Computed values

Ti₅Co₄Nb (P4/mmm) by WC => magnetic moment per formula unit 2.79 μB
NbCrN₂ (P4/mmm) by AM05 (remark: another spin order may be lower) => magnetic moment per formula unit 2.28 μB
NiScSr₂O₅ (Ima2) by DFT-r2SCAN => magnetic moment per formula unit 0.00 μB
Be₂MgLa₂Si₄ (Cmmm) by DFT-PBEsol => magnetic moment per formula unit 0.00 μB
VTa₂S₆ (C2/m) by r²SCAN+rVV10 => magnetic moment per formula unit 0.00 μB
Hf₄MgCa₂₃O₃₂ (Cmmm) by r²SCAN0 => magnetic moment per formula unit 0.00 μB
TaMgN₂ (Cmcm) by DFT-r2SCAN => magnetic moment per formula unit 0.00 μB
Pd₂EuAs₂ (P4/mmm) by DFT (LDA) (remark: another spin order may be lower) => magnetic moment per formula unit 6.83 μB
TiTeS (P3m1) by rev-vdW-DF2 => magnetic moment per formula unit 0.00 μB
SnSi₁₅F₆₄ (P4̄3m) by rev-vdW-DF2 => magnetic moment per formula unit 0.00 μB
MnAg4Au4Cu2 (Cm) by HISS (remark: another spin order may be lower) => magnetic moment per formula unit 4.62 μB
Ni₂PtFe (P2/m) by DFT-PBE (remark: another spin order may be lower) => magnetic moment per formula unit 4.53 μB
Mn₂CsSbBr₂ (P6₃/mmc) by DFT-r2SCAN => magnetic moment per formula unit 0.00 μB
CuMgLa (P6̄2m) by DFT-r2SCAN => magnetic moment per formula unit 0.00 μB
AlPt₂Sr₂ (Ibam) by DFT-r2SCAN => magnetic moment per formula unit 0.00 μB
sulvanite-type VCu₃Te₄ by DFT-r2SCAN => magnetic moment per formula unit 0.00 μB
Hg₃Te₂S (Imm2) by r²SCAN+rVV10 => magnetic moment per formula unit 0.00 μB
Al₄In₈SbAs₁₁ (Pm) by r²SCAN+rVV10 => magnetic moment per formula unit 0.00 μB
MoNi3Co2 (P-6m2) by DFT (LDA) (remark: another spin order may be lower) => magnetic moment per formula unit 4.53 μB
Ag₃V (I4/mmm) by DFT-PBEsol (remark: not the ground state) => magnetic moment per formula unit 2.74 μB
Mn₂BaSb₂ (I4/mmm) by DFT-HSE06 (remark: not the ground state; doubtful: it relaxed to a cell whose proportions differ from the given one's by over 8%) => magnetic moment per formula unit 9.89 μB
Zr₂Cd₅S₄Cl₁₀ (P2) by r²SCAN+rVV10 => magnetic moment per formula unit 0.00 μB
PdCl₂ (P3̄) by r²SCAN+rVV10 => magnetic moment per formula unit 0.00 μB
Be₂ZnMgTe₄ (P2₁) by r²SCAN+rVV10 => magnetic moment per formula unit 0.00 μB